First-principles data

cubic ordered TiRhSb0.75As0.25 (space group P-43m) | HSE06 | volume 18 Å³ per atom
monoclinic HfTeSe4 (space group C2/m) | HSE06 | high-frequency dielectric constant ε∞ 13.4 | n 3.66 | birefringence magnitude 1.528 | R (below Eg) 0.326 | electronic polarizability volume 30.8 Å³ per formula unit
tetragonal ZrRh5In4 (space group P4/mmm) | r2SCAN | imaginary dielectric function ε2 (interband only) at 0.5 eV 36 | imaginary dielectric function ε2 (interband only) at 0.75 eV 37 | imaginary dielectric function ε2 (interband only) at 1 eV 30 | imaginary dielectric function ε2 (interband only) at 1.25 eV 23 | imaginary dielectric function ε2 (interband only) at 1.5 eV 18 | imaginary dielectric function ε2 (interband only) at 2 eV 16
Ba2Co3IrCu2 (space group Pm) | HSE06 | average DOS within approximately ±0.4 eV of the Fermi level 0.372 states/eV per atom | spin polarization near EF -14.13 % | largest local spin magnetic moment μ_spin 2.106 μ_B
monoclinic Cs2UBr5F (space group Cm) | r²SCAN+U | effective mass of electrons 17.00 mₑ
trigonal CoHfBr6 (space group P-31c) | r²SCAN+U+rVV10 | net magnetization 0.0 μ_B/atom
rhombohedral CaBi3O6 (space group R-3), hole carriers | HSE06+SOC | absolute Seebeck coefficient S(T = 900 K) at doping level N = 1e+18 cm⁻³ 18 μV K⁻¹ | absolute Seebeck coefficient S(T = 900 K) at doping level N = 1e+19 cm⁻³ 18 μV K⁻¹ | absolute Seebeck coefficient S(T = 900 K) at doping level N = 1e+20 cm⁻³ 17 μV K⁻¹ | absolute Seebeck coefficient S(T = 900 K) at doping level N = 1e+21 cm⁻³ 4 μV K⁻¹
orthorhombic LaMgRu (space group Cmce) | r2SCAN | shear modulus of elasticity 23.6 GPa | E-modulus 61.7 GPa | Poisson coefficient 0.31 | theoretical density 6.07 g/cc | bulk modulus of elasticity 51.0 GPa | universal anisotropy index A^U 2.0
monoclinic CuFeAsO6 (space group C2/c) | r²SCAN+U | u_rms(As) along a at 298 K 0.060 Å | root-mean-square displacement of arsenic atoms along b at 298 K 0.056 Å | rms thermal displacement of As atoms parallel to c at 298 K 0.067 Å | u_rms(O) along a at 298 K 0.075 Å | root-mean-square displacement of oxygen atoms along b at 298 K 0.070 Å | rms thermal displacement of O atoms parallel to c at 298 K 0.076 Å
orthorhombic Ti3MoSi4 (space group Pmmm), (001) plane strained biaxially by +3%, remaining dimensions unchanged | SOGGA | average DOS within approximately ±0.2 eV of the Fermi level 0.646 states/eV per atom | ΔE vs. the undeformed cell 23.56 meV per atom | average in-plane stress (tensile positive) 8.726 GPa
NaRhSe2 (space group R3m) | PBEsol (remark: doubtful) | static dielectric constant κ 19
Ge2ON2(110) covered by GaAs(110) | r²SCAN+rVV10 | separation work 0.830 J/m^2 | smallest cross-interface atomic separation 1.92 Å | interface dipole (ID) -0.0508 eV